Computed values

r²SCAN+U+rVV10 shifted to the HSE06 gap run on Ti2IBr3 (Pmn21) finished: calculated absorption threshold measured from the band-gap energy = 0.13 eV, direct absorption edge (α = 10 μm⁻¹) = 3.69 eV, direct-transition absorption coefficient α(589 nm) = 0.00 per μm, theoretical maximum power conversion efficiency of a 0.5 μm thick solar cell from direct absorption = 7.5 %
r²SCAN shifted to the HSE06 gap run on O₄Pa₂S (R3̄m) finished: calculated absorption threshold measured from the band-gap energy = 0.19 eV, direct absorption edge (α = 10 μm⁻¹) = 2.60 eV, direct-transition absorption coefficient α(589 nm) = 0.00 per μm, theoretical maximum power conversion efficiency of a 0.5 μm thick solar cell from direct absorption = 10.4 %
r²SCAN shifted to the HSE06 gap run on NdBiO4 (P2/c) (remark: 4f levels left out) finished: calculated absorption threshold measured from the band-gap energy = 0.10 eV, direct absorption edge (α = 10 μm⁻¹) = 2.95 eV, direct-transition absorption coefficient α(589 nm) = 0.00 per μm, theoretical maximum power conversion efficiency of a 0.5 μm thick solar cell from direct absorption = 15.6 %
r²SCAN+rVV10 shifted to the HSE06 gap run on GeK₂S₅Zr (Cmc2₁) finished: calculated absorption threshold measured from the band-gap energy = 0.17 eV, direct absorption edge (α = 10 μm⁻¹) = 3.54 eV, direct-transition absorption coefficient α(589 nm) = 1.2 per μm, theoretical maximum power conversion efficiency of a 0.5 μm thick solar cell from direct absorption = 18.4 %